Zr3Pd3Al2 in P63/mcm
functional: DFT (r2SCAN)
E_hull: 30 meV/atom
energy of cohesion: 5.31 eV atom⁻¹
electronic DOS g(E_F): 0.69 per eV per atom
Sommerfeld parameter γ from the bare DOS at E_F: 12.96 mJ/(mol K²)
theoretical density: 7.51 g/cm³

Ba3Ag2Ge3 in Cmcm
functional: DFT (r2SCAN)
E_hull: 49 meV/atom
energy of cohesion: 3.45 eV atom⁻¹
electronic DOS g(E_F): 0.57 per eV per atom
Sommerfeld parameter γ from the bare DOS at E_F: 10.80 mJ/(mol K²)
theoretical density: 5.89 g/cm³

Heusler Co2TaAl
functional: DFT (r2SCAN)
E_hull: 0.0 meV/atom
energy of cohesion: 5.75 eV atom⁻¹
electronic DOS g(E_F): 0.19 per eV per atom
Sommerfeld parameter γ from the bare DOS at E_F: 1.84 mJ/(mol K²)
theoretical density: 10.42 g/cm³
formation enthalpy with spin-orbit coupling: -0.501 eV atom⁻¹

RhPd5 in P4/mmm
functional: PBEsol+DMFT
electronic specific heat coefficient: 35.226 mJ/(mol K²)